Calculated properties

rigid-ion Morse (force field) gives TiSn3O8 in No. 71 a unit cell volume of 278.2 Å³, a number of atoms in the cell of 24 and a volume per atom of 11.59 Å³. r²SCAN predicts that In5N2PAs2 in No. 160 has a unit cell volume (hexagonal axes) of 670.3 Å³ and a number of atoms in the cell of 30. r2SCAN+rVV10 gives rock-salt lead selenide in No. 225 a unit cell volume of 231.0 Å³ and a number of atoms in the cell of 8. GGA-PBEsol predicts that TiCo2Ge in No. 225 has a unit cell volume of 191.7 Å³, a number of atoms in the cell of 16 and a volume per atom of 11.98 Å³. MACE-MPA-0 (machine-learned potential) predicts that AuCuO2 in No. 166 has a unit cell volume (hexagonal axes) of 175.1 Å³ and a number of atoms in the cell of 12. r²SCAN gives lithium dihydrogen arsenate in No. 33 a unit cell volume (Z = 4) of 360.6 Å³. GGA-PBEsol predicts that PtPd2Ni3Si3 in No. 38 has a unit cell volume (Z = 2) of 222.4 Å³. r2SCAN+rVV10 gives Ag2MgSiTe4 in No. 121 a unit cell volume (Z = 2) of 492.8 Å³. GGA-PBEsol predicts that TiCr2NbO8 in No. 21 has a unit cell volume (Z = 2) of 271.6 Å³. SCAN gives Co3NiSi8 in No. 221 a unit cell volume of 149.8 Å³ and a number of formula units Z of 1. r²SCAN gives TiWV2Ge8 in C222 a unit cell volume of 361.5 Å³ and a number of formula units Z of 2. HSE predicts that Cs2FeGeTe4 in No. 121 has a unit cell volume of 619.7 Å³ and a number of atoms in the cell of 16. MACE-MPA-0 (machine-learned potential) gives V3Mo3Ge2 in R32 a unit cell volume (hexagonal axes, 24 atoms) of 344.4 Å³. r²SCAN predicts that Ti3Ta2N4 in No. 164 has a unit cell volume (18 atoms) of 194.0 Å³. r²SCAN gives K2NaCeF8 in No. 119 a unit cell volume (24 atoms) of 388.3 Å³. r2SCAN+rVV10 predicts that Co2Zn in No. 164 has a unit cell volume (Z = 1) of 34.20 Å³. r²SCAN gives Nb3VS6 in P6322 a unit cell volume (Z = 2) of 356.0 Å³. PBE0 gives ε-Cu3Sn in Cmcm a unit cell volume (80 atoms) of 1146 Å³. r²SCAN gives CrZr2O4(AsO4)2 in No. 60 a unit cell volume (Z = 4) of 1124 Å³. optB88-vdW predicts that In5AlAs4P2 in No. 25 has a unit cell volume of 331.8 Å³ and a number of formula units Z of 1. MACE-MPA-0+D3(BJ) (machine-learned potential) gives carbon ditelluride in No. 205 a unit cell volume (Z = 4) of 406.9 Å³. r²SCAN gives HfZr3O8 in P-42m a unit cell volume (12 atoms) of 135.0 Å³ and a volume per atom of 11.25 Å³. r²SCAN predicts that CaLa5Se8 in No. 82 has a unit cell volume (28 atoms) of 750.1 Å³. r²SCAN gives SnGeO4 in No. 14 a unit cell volume of 127.6 Å³ and a number of formula units Z of 2. AM05 gives ZrRuZn2 in P4/mmm a unit cell volume of 61.50 Å³ and a number of formula units Z of 1. r²SCAN gives EuIrZn2Sb in I4mm a unit cell volume (Z = 2) of 211.7 Å³. Stillinger-Weber (force field) gives Hg4Se3S in No. 215 a unit cell volume of 218.8 Å³ and a number of formula units Z of 1. r²SCAN gives SrHgHfZrO6 in No. 7 a unit cell volume of 270.8 Å³ and a number of formula units Z of 2. GGA-PBEsol predicts that Cu2ZnGeSTe3 in No. 38 has a unit cell volume of 781.2 Å³, a number of formula units Z of 4 and a volume per atom of 24.41 Å³. r²SCAN predicts that L21 Fe2VSi has a unit cell volume of 178.2 Å³ and a number of atoms in the cell of 16. rev-vdW-DF2 gives HfPdS4 in No. 10 a unit cell volume of 120.3 Å³ and a number of atoms in the cell of 6. r2SCAN+D4 gives spinel zinc ferrite a unit cell volume of 607.0 Å³ and a number of formula units Z of 8.